Simulation summary

formula & symmetry & functional & result \\
\hline
Ni5CuSb2 & #139 & SG4 & cell volume V (16 atoms) 203.2 Å³ \\
C2/c iron(II) metasilicate clinopyroxene & - & r2SCAN+U & cell volume V (Z = 8) 446.4 Å³ \\